DFT-r2SCAN gives orthorhombic Ta₁₉O₂₀ (Cmmm) a volume of the unit cell of 966.4 Å³ and a number of formula units Z of 2.

DFT-PBEsol gives trigonal In₄NP₂As (P3m1) a volume of the unit cell (Z = 1) of 187.2 Å³.

r2SCAN+rVV10 predicts that triclinic CsBa₂₀O₂₀ (P1) has a volume of the unit cell (41 atoms) of 893.8 Å³ and a volume per atom of 21.80 Å³.

DFT-r2SCAN gives cubic YPd₂Sn (Fm-3m) a volume of the unit cell of 307.8 Å³, a number of formula units Z of 4 and a volume per atom of 19.24 Å³.

r2SCAN+rVV10 predicts that rhombohedral TlYS₂ (R-3m) has a volume of the unit cell (hexagonal axes, 12 atoms) of 309.1 Å³.

DFT-PBE gives NbP (Cmcm) a volume of the unit cell of 123.8 Å³, a number of formula units Z of 4 and a volume per atom of 15.48 Å³.

DFT-r2SCAN predicts that tetragonal PdIBr (I-4) has a volume of the unit cell of 736.8 Å³ and a number of atoms in the cell of 24.

r2SCAN+rVV10 gives rhombohedral Na₂SiTeO₆ (R3) a volume of the unit cell (hexagonal axes, Z = 3) of 336.8 Å³.

PET-OMAD-S (machine-learned potential) gives In3GaNAs3 (Pm) a volume of the unit cell of 185.6 Å³, a number of atoms in the cell of 8 and a volume per atom of 23.20 Å³.

DFT-PBEsol gives rock-salt CsF (Fm-3m) a volume of the unit cell of 211.8 Å³ and a number of formula units Z of 4.

r2SCAN+D3(BJ) predicts that orthorhombic YSCl (Pmmn) has a volume of the unit cell of 159.3 Å³, a number of formula units Z of 2 and a volume per atom of 26.55 Å³.

DFT-r2SCAN predicts that orthorhombic Mn₈Ir₉Au₅Al₄ (Cmmm) has a volume of the unit cell of 758.7 Å³ and a number of atoms in the cell of 52.

DFT-PBEsol gives tetragonal Zr₂PdAg₃In₂ (P-4m2) a volume of the unit cell (Z = 1) of 147.3 Å³.

DFT-PBEsol predicts that monoclinic CuCo₂AlO₄ (C2/m) has a volume of the unit cell (Z = 2) of 157.8 Å³.

PET-OMat-S (machine-learned potential) gives LaScGa2 (P4/mmm) a volume of the unit cell (Z = 1) of 90.58 Å³.

DFT-r2SCAN gives cubic Tl₂NiF₆ (F-43m) a volume of the unit cell of 581.0 Å³, a number of formula units Z of 4 and a volume per atom of 16.14 Å³.

revPBE gives cubic Rb₂KCrF₆ (Fm-3m) a volume of the unit cell of 756.8 Å³ and a number of atoms in the cell of 40.

r2SCAN+SOC predicts that SrCaAuAl (Amm2) has a volume of the unit cell of 232.7 Å³ and a number of atoms in the cell of 8.

PET-OMAD-S (machine-learned potential) gives K2TaVO6 (Amm2) a volume of the unit cell of 244.9 Å³ and a number of formula units Z of 2.

DFT-PBEsol predicts that rock-salt KCl (Fm-3m) has a volume of the unit cell of 245.5 Å³ and a number of atoms in the cell of 8.

PET-OMat-S (machine-learned potential) predicts that AuSnAs (C2) has a volume of the unit cell (Z = 4) of 316.0 Å³.

DFT-r2SCAN predicts that tetragonal V₂NiCu (P4/mmm) has a volume of the unit cell (Z = 1) of 47.72 Å³.

r2SCAN+rVV10 predicts that rhombohedral CaBi₂Te₄ (R-3m) has a volume of the unit cell (hexagonal axes, 21 atoms) of 723.2 Å³ and a volume per atom of 34.44 Å³.

DFT-r2SCAN predicts that tetragonal Ba₂CaCu₂ (P4/mbm) has a volume of the unit cell (10 atoms) of 336.9 Å³.